According to GGA-PBEsol, Ti2RhPtZn2 (space group P-6m2) has a unit cell volume (6 atoms) of 85.78 Å³.